Simulation summary

When orthorhombic Fe₅CoPd₄ (Pmmm, #47) is calculated with PET-OMat-S (machine-learned potential), the unit cell volume (10 atoms) is 133.2 Å³.

When tetragonal Th₂NiBi₂F₂ (P4̄m2, #115) is calculated with r2SCAN meta-GGA, the unit cell volume is 147.4 Å³ and the number of atoms in the cell is 7.

When rhombohedral Au₄Hf₃O₈ (R3̄m, #166) is calculated with r2SCAN meta-GGA, the unit cell volume (hexagonal axes) is 678.1 Å³, the number of formula units Z is 3 and the volume per atom is 15.07 Å³.

We ran HSE06 hybrid DFT on orthorhombic ZnAl₂GeN₄ (Pmn2₁, #31) and found that its unit cell volume (Z = 2) is 173.9 Å³.

When Cs3SO4H (P-43m) is calculated with mBEEF, the unit cell volume (9 atoms) is 221.6 Å³.

When triclinic GeSbBr₈ (P1̄, #2) is calculated with r2SCAN+rVV10, the unit cell volume is 1396 Å³ and the number of formula units Z is 4.

We ran SG4 on BaSeP2O8 (C2/m) and found that its unit cell volume is 333.5 Å³ and its number of atoms in the cell is 24.

We ran r2SCAN meta-GGA on hexagonal Hf₃InB₄ (P6̄m2, #187) and found that its unit cell volume is 103.0 Å³, its number of formula units Z is 1 and its volume per atom is 12.87 Å³.

When tetragonal Ba₄SiP (P4/mmm, #123) is calculated with HSE06 hybrid DFT, the unit cell volume is 240.4 Å³ and the number of atoms in the cell is 6.

We ran r2SCAN meta-GGA on monoclinic Ba₂(PO₄)Br (P2₁/c, #14) and found that its unit cell volume is 691.2 Å³ and its number of atoms in the cell is 32.

We ran AM05 on calomel (HgCl) and found that its unit cell volume (8 atoms) is 238.8 Å³.

We ran GFN1-xTB (tight binding) on trigonal In₃AlN₄ (P3m1, #156) and found that its unit cell volume (8 atoms) is 129.0 Å³ and its volume per atom is 16.12 Å³.

When A15 Ta is calculated with MACE-MPA-0 (machine-learned potential), the unit cell volume is 149.5 Å³ and the number of atoms in the cell is 8.

We ran r2SCAN+D3(BJ) on triclinic C₁₈H₁₀Cl₂O₂Te₂ (P1̄, #2) and found that its unit cell volume (Z = 1) is 409.2 Å³ and its volume per atom is 12.04 Å³.

We ran HSE06 hybrid DFT on monoclinic Tl₂ZrCl₄Br₂ (C2/m, #12) and found that its unit cell volume is 590.2 Å³ and its number of atoms in the cell is 18.

We ran MACE-MPA-0 (machine-learned potential) on MnP-type IrSi (Pnma, #62) and found that its unit cell volume (8 atoms) is 115.2 Å³.

When hexagonal Y₂AsTe (P6₃/mmc, #194) is calculated with r2SCAN meta-GGA, the unit cell volume is 216.3 Å³ and the number of formula units Z is 2.

We ran r2SCAN+rVV10 on trigonal Tl₂SeO₃ (P3̄m1, #164) and found that its unit cell volume is 243.1 Å³ and its number of formula units Z is 2.

We ran r2SCAN+rVV10 on orthorhombic Hg₄Se₃S (Pmn2₁, #31) and found that its unit cell volume (16 atoms) is 450.1 Å³ and its volume per atom is 28.13 Å³.

We ran DFT (PBEsol) on monoclinic Ti₄Ni₄GeSi₃ (Pm, #6) and found that its unit cell volume is 155.8 Å³ and its number of formula units Z is 1.

We ran HSE06 hybrid DFT on hexagonal LaPdAl (P6̄m2, #187) and found that its unit cell volume is 70.92 Å³ and its number of formula units Z is 1.

When rhombohedral InGa₆As₂Sb₅ (R3m, #160) is calculated with DFT (PBEsol), the unit cell volume (hexagonal axes, 42 atoms) is 1164 Å³.

When orthorhombic Sr₂Mg₃Pd₄ (Cmce, #64) is calculated with r2SCAN meta-GGA, the unit cell volume (36 atoms) is 758.5 Å³ and the volume per atom is 21.07 Å³.

We ran r2SCAN+rVV10 on Sc2Se2S (C2/m) and found that its unit cell volume is 455.4 Å³, its number of atoms in the cell is 20 and its volume per atom is 22.77 Å³.